DFT results

Calculations on orthorhombic Li₄Lu₂HfPt₉Be₃₈ (Imm2, No. 44) (temperature: 300) with DFT-r2SCAN yield a mean lattice thermal conductivity with one isotope of each element at 300 K by the Boltzmann equation in r2SCAN of 5.86 W/(m K), a share of the heat-carrying phonons' scattering that is by four-phonon collisions at 300 K by the Boltzmann equation in r2SCAN of 4.1 % and a free path beyond which half of the heat is carried at 300 K by the Boltzmann equation in r2SCAN of 96.5 nm.